{"compound": "HfNi₄Pd", "space_group": "F4̄3m, No. 216", "method": "r²SCAN", "bulk modulus K [GPa]": 209}
{"compound": "Ca₂Pd₃Ge", "space_group": "R3̄m, No. 166", "method": "r²SCAN", "bulk modulus K [GPa]": 100}
{"compound": "HfTa₂V₃N₆", "space_group": "P6̄m2, No. 187", "method": "PET-OMat-S (machine-learned potential)", "bulk modulus K [GPa]": 300}
{"compound": "HAs₃O₈", "space_group": "P1, No. 1", "method": "r²SCAN+D4", "bulk modulus K [GPa]": 31}
{"compound": "Ta₅Nb₄Pd", "space_group": "P4/mmm, No. 123", "method": "r²SCAN", "bulk modulus K [GPa]": 194}
{"compound": "Y5RhS4", "space_group": "I4/mmm", "method": "r²SCAN", "bulk modulus K [GPa]": 92}
{"compound": "Cs7Fe2O8", "space_group": "P21/c", "method": "r²SCAN+U", "bulk modulus K [GPa]": 26}
{"compound": "SrRh6SiSb3", "space_group": "P-6m2", "method": "r²SCAN", "bulk modulus K [GPa]": 164}
{"compound": "Y₄InSe₃", "space_group": "I4/mmm, No. 139", "method": "r²SCAN+rVV10", "bulk modulus K [GPa]": 74}
{"compound": "LaFeGa₅", "space_group": "P4/mmm, No. 123", "method": "PET-OMat-S (machine-learned potential)", "remark": "not the ground state", "bulk modulus K [GPa]": 73}
{"compound": "chalcopyrite BeSnAs₂", "method": "r²SCAN+rVV10", "bulk modulus K [GPa]": 70}
{"compound": "LaYAu₂Si₂", "space_group": "P3̄m1, No. 164", "method": "r²SCAN", "bulk modulus K [GPa]": 101}
{"compound": "Sc₄GeN₂S", "space_group": "P6̄m2, No. 187", "method": "r²SCAN", "bulk modulus K [GPa]": 138}
{"compound": "LiScRhSb", "space_group": "F4̄3m, No. 216", "method": "AM05", "bulk modulus K [GPa]": 118}
{"compound": "Y2CrAlC", "space_group": "P4/mmm", "method": "r²SCAN", "bulk modulus K [GPa]": 93}
{"compound": "suanite (Mg₂B₂O₅)", "method": "r²SCAN", "bulk modulus K [GPa]": 128}